[r²SCAN] copper beryllium gallium sulfide (CuBe2GaS4) (I-42m, No. 121), 300 K: frequency below which heat is carried in 100 nm grains (50%) = 89 cm-1, frequency below which heat is carried in 100 nm grains (90%) = 220 cm-1
[revPBE] CoGa2O4 (Imma) (remark: in its own antiferromagnetic order): net magnetic moment = 0.00 μB per atom
[r2SCAN+rVV10] C4H18Ca2Cl4O8 (P21/c, No. 14): hole density of states mass = 6.3 m_e, effective density of valence states at 300 K = 3.9e+20 per cm³, distance to the next valence band = 0.00 eV
[r²SCAN] intermetallic Mg5Bi (R32, No. 155): states at Fermi level with spin-orbit coupling = 0.52 per eV per atom
[r²SCAN] iron gallium germanide (Fe6GaGe) (P4/mmm, No. 123), (112) slab, top layer Fe6GaGe, then Fe6GaGe: work function = 4.68 eV
[r2SCAN+U] bismuth manganese oxide (BiMnO4) (I41/amd, No. 141): magnetisation = 0.28 T
[r²SCAN] Ag3 Bi1 S2 Te2 (C2, No. 5) (remark: without LO-TO splitting): highest zone-center phonon frequency = 240 cm⁻¹
[PET-OMat-S (machine-learned potential)] chalcopyrite-type ZnSiP2, biaxially strained by -2.4% in the (110) plane, cell otherwise fixed: energy relative to the unstrained cell = 15.08 meV/atom, mean in-plane stress, positive in tension = -5.512 GPa
[HSE06+SOC] B3 Cd5 F1 O9 (Cm, No. 8), p-type conduction (remark: The holes are so heavy that they may hop rather than move in bands, which the calculation assumes): Seebeck coefficient at 600 K (doping 1e+18 per cm³) = 817 μV/K, Seebeck coefficient at 600 K (doping 1e+19 per cm³) = 618 μV/K, Seebeck coefficient at 600 K (doping 1e+20 per cm³) = 420 μV/K, Seebeck coefficient at 600 K (doping 1e+21 per cm³) = 221 μV/K
[r²SCAN] bismuth titanium molybdenum oxide (Bi6Ti3MoO18) (P1, No. 1): elastic constant (C24) = 4.2 GPa, elastic constant (C25) = -0.8 GPa, elastic constant (C26) = -4.0 GPa, elastic constant (C34) = 0.5 GPa, elastic constant (C35) = 0.9 GPa, elastic constant (C36) = -1.8 GPa
[r²SCAN] intermetallic LaZnAl (Pnma, No. 62): plasma frequency = 2.16 eV, rms Fermi velocity = 3.78 ×10⁵ m/s, resistivity times mean free path = 43.4 ×10⁻¹⁶ Ω m², lowest plasma frequency = 2.06 eV, highest plasma frequency = 2.26 eV, resistivity times mean free path along best axis = 41.4 ×10⁻¹⁶ Ω m²
[r2SCAN+U] calcium manganese titanium oxide (Ca8Mn5Ti3O24) (P4/mmm, No. 123): calculated band gap = 0.79 eV